DFT results

Compound & Symmetry & System & Method & Remark & E − EFM (reference started ferromagnetic) [meV per Fe atom] \\
\hline
FeSn2 & Fddd & spins antiparallel between neighbouring (010) planes & r²SCAN & doubtful: it includes the strain energy of another functional's geometry & 216.7 \\